{"formula": "TiO2(101) [P42/mnm] on a trigonal CaSb2O6(10-11) substrate", "xc": "r²SCAN+rVV10", "work of separation [J/m2]": 1.27, "minimum interfacial distance [Å]": 1.91, "interface dipole barrier [eV]": -0.00308}
{"formula": "monoclinic Pt6Si5(001) on a tetragonal Zr3GeO8(101) substrate", "xc": "r²SCAN+rVV10", "remark": "this method failed a lab check: work of separation", "work of separation [J/m2]": 1.90}
{"formula": "tetragonal MnPd(110) on a tetragonal TaRu(110) substrate", "xc": "r²SCAN+rVV10", "work of separation [J/m2]": 3.88, "minimum interfacial distance [Å]": 2.57, "contact potential difference Φ(MnPd) − Φ(TaRu) [eV]": -0.50}
{"formula": "orthorhombic NiSi(001) on a hexagonal TiSe(10-10) substrate", "xc": "r²SCAN+rVV10", "work of separation [J/m2]": 1.64, "minimum interfacial distance [Å]": 2.39, "contact potential difference Φ(NiSi) − Φ(TiSe) [eV]": 0.626}